r2SCAN+rVV10 run on C34H22N6O14Zn4 in P-1 finished: energy above the convex hull = 201 meV atom⁻¹, cohesive energy Ec = 5.27 eV/atom, density ρ = 2.13 g/cc
DFT (PBEsol) run on FeNi5 in Cmmm, No. 65, uniaxial [001] strain of +4.5% finished: density of electronic states g(E) within roughly 0.2 eV on either side of the Fermi level = 0.975 states/eV per atom, spin polarization near EF = -66.19 %, largest local spin magnetic moment μ_spin = 2.785 μB, ΔE vs. the undeformed cell = 12.16 meV atom⁻¹, uniaxial stress σ (positive in tension) = 8.576 GPa
hybrid DFT (HSE06) run on 2H-MoS2 in P63/mmc, Se on S's site next to Ta on Mo's site finished: spin magnetic moment in the -1 charge state = 0 μB
DFT (PBEsol) run on B2CoTa2 in P4/mbm, No. 127 finished: density ρ = 13.44 g/cc, signed distance to the hull of all other phases (positive above) = 61 meV atom⁻¹, Fermi-level density of states = 0.44 per eV per atom
r2SCAN+rVV10 run on BaBi4Sr5 in C2/m, No. 12 finished: Vzz(Ba) = 12.1 ×10²¹ V/m², EFG asymmetry parameter η at the Ba site = 0.42, Ba quadrupolar coupling magnitude = 69.1 MHz, highest Ba NQR frequency = 35.6 MHz
DFT (r2SCAN) run on Ag2Cs2HfSe4 in C222, No. 21, neutral Hf-site vacancy (V(Hf)), calculated in a cell of 36 atoms finished: average outward movement of the atoms coordinating the defect site = -0.279 Å, maximum host-atom displacement = 1.107 Å
DFT (r2SCAN) run on NaZn4Sb3 in P63/mmc finished: mean atoms-in-molecules (AIM) charge on Na = 0.85 e, mean atoms-in-molecules (AIM) charge on Zn = 0.35 e, mean atoms-in-molecules (AIM) charge on Sb = -0.74 e
r2SCAN + SOC run on rutile SnO2 in P42/mnm finished: intrinsic Saa(900 K) = -782 μV K⁻¹, intrinsic Scc(900 K) = -871 μV K⁻¹
r2SCAN+U run on Br6K2LiU in Fm-3m, No. 225 finished: volume = 34.6 Å3/atom
DFT (r2SCAN) run on Al2Ba3H6O18P6 in R-3, No. 148 finished: C11 = 104 GPa, C12 = 37.0 GPa, C13 = 49.9 GPa, C33 = 149 GPa, C44 = 43.6 GPa, C14 = -2.4 GPa
DFT (r2SCAN) run on MoNb2TaW2 in Cmmm, No. 65 finished: electron-phonon resistivity at 300 K = 7.2 μΩ cm
r2SCAN+rVV10 shifted to the HSE06 gap run on Br2CeCl4Cs2 in I4/mmm, No. 139 finished: optical absorption edge at 1 μm⁻¹ (direct transitions only) = 3.11 eV, calculated absorption onset energy minus bandgap = 0.23 eV, optical absorption edge at 10 μm⁻¹ (direct transitions only) = 3.39 eV, linear absorption coefficient (direct transitions, 589 nm) = 0.00 per μm, maximum theoretical PV efficiency for a 0.5-micrometer-thick absorber (direct absorption only) = 3.2 %
r2SCAN+rVV10 run on AuBa2Se in Cmcm, No. 63 finished: reflectivity at 450 nm = 24 %, reflectivity at 550 nm = 17 %, reflectivity at 633 nm = 14 %, reflectivity at 650 nm = 14 %
DFT (r2SCAN) run on AgMgSc3 in Cmcm, No. 63 finished: bulk modulus = 63 GPa
WC run on Cs2O5Ti2 in C2/m, No. 12 (remark: doubtful: it includes the strain energy of another functional's geometry) finished: heat of formation = -2.74 eV/atom
r2SCAN with HSE06 band edges run on Ag2Ta4O11 in R-3c, interstitial Ta, in equilibrium with the phases into which the crystal would decompose (remark: further charges may be stable) finished: formation energy in the +5 charge state with the Fermi level at the valence band maximum = -4.73 eV, formation energy in the +2 charge state with the Fermi level at the valence band maximum = 4.26 eV, formation energy in the +1 charge state with the Fermi level at the valence band maximum = 7.93 eV
DFT (r2SCAN) run on B2CaO8Si2 in P-1, No. 2 finished: electron Fröhlich coupling constant = 3.29, electron polaron binding energy = 289 meV, polaron-renormalized electron effective mass = 2.0 m0, Frohlich coupling strength for holes = 6.46, average LO phonon energy = 83 meV
DFT (r2SCAN) run on Al3Ca4GaO10 in C2/m, No. 12 (remark: doubtful) finished: hole effective mass (harmonic mean over directions) = 1.315 m0
r2SCANh run on O4Pb3 in P42/mbc, No. 135 finished: high-frequency dielectric constant ε∞ = 4.95
DFT (PBEsol) run on VNb2Cr2N5 in Imm2 finished: density ρ = 7.307 g/cc, mean NN distance = 2.067 Å, unit-cell parameter a = 2.993 Å, lattice parameter b = 4.192 Å, unit-cell parameter c = 14.88 Å, average distance from the V site to its 6 nearest neighbors = 2.095 Å
r2SCAN+rVV10 run on a-Ti0.57Ta0.23Pb0.12Si0.08O1.99 (remark: a learned potential made the glass) finished: density ρ = 5.62 g/cc
hybrid DFT (HSE06) run on OTi2Zr2 in P4/mmm, No. 123, same cell size and shape as Hf2Zr2O finished: calculated VBM–CBM gap = 0.00 eV
DFT (r2SCAN) run on Li4PaU3S8 in R-3m finished: volume = 20.9 Å3/atom
hybrid DFT (HSE06) run on CaP4 in P21/c, No. 14, (001)-oriented surface, top layer a half layer of P, then P and P, from the bulk band edges finished: surface EA = 4.42 eV
DFT (r2SCAN) run on CuIn3La3Pd2 in P-62m, No. 189 finished: ε2 at 3 eV excluding the intraband (Drude) term = 11, ε2 at 5 eV excluding the intraband (Drude) term = 7.4
DFT (r2SCAN) run on HfNbO12P3 in R3c, No. 161 finished: powder SHG coefficient = 1.68 pm/V, maximum SHG coefficient d for parallel pump and harmonic polarizations = 2.74 pm/V, nonlinear optical Miller delta δM = 0.185 pm/V
rVV10 run on O8Si2TiW in Imm2, No. 44 (remark: doubtful: it includes the strain energy of another functional's geometry) finished: heat of formation = -2.56 eV/atom
DFT (r2SCAN) run on NaPbBrF2 in P4mm finished: C11 = 62.0 GPa, C12 = 24.6 GPa, C13 = 21.9 GPa, C33 = 40.3 GPa, C44 = 0.2 GPa, C66 = 21.2 GPa
DFT (r2SCAN) run on CoPt4Zn5 in P4/m, No. 83 finished: density ρ = 14.09 g/cc, cohesive energy Ec = 3.97 eV/atom, Fermi-level density of states = 0.244 per eV per atom
optB88-vdW run on MnO4Pb2 in P-421c, No. 114 finished: spin moment per Mn atom = 2.34 μB
DFT (r2SCAN) run on AlBaGa2Si in Imm2, No. 44 finished: C44 = 54.1 GPa, C55 = 61.4 GPa, C66 = 43.1 GPa
DFT (r2SCAN) run on MgFe3Pd12 in P4/mmm finished: heat of formation = -0.23 eV/atom